1. Li2SrSnSe4 (100) surface (space group #121), film thickness 7.0 Å: PBEsol+D3(BJ) calculated smallest direct gap 2.343 eV
2. C3H12F3N (space group #62): r2SCAN+rVV10 volume 7.8 Å³/atom
3. SrCaLaSbO6 (space group #7): r²SCAN strongest infrared line 345 cm-1, strongest infrared line's intensity 922 km/mol, total infrared intensity 7416 km/mol, highest polar longitudinal frequency 688 cm-1
4. BaCaSi (space group P4/nmm), electrons: r2SCAN + spin-orbit coupling (remark: The undoped crystal's own electrons and holes change the coefficient by 10 μV/K or more up to 10¹⁸ per cm³ at 300 K, up to 10¹⁹ at 600 K and up to 10¹⁹ at 900 K, and the second set's often at heavier doping and lower temperature too. Those values hang on the gap, and on giving electrons and holes the same relaxation time. r2SCAN usually makes a gap too narrow. HSE06 gives these bands a gap of 0.44 eV) Seebeck coefficient at 600 K (doping 1e+18 per cm³) -155 μV/K, Seebeck coefficient at 600 K (doping 1e+19 per cm³) -187 μV/K, Seebeck coefficient at 600 K (doping 1e+20 per cm³) -94 μV/K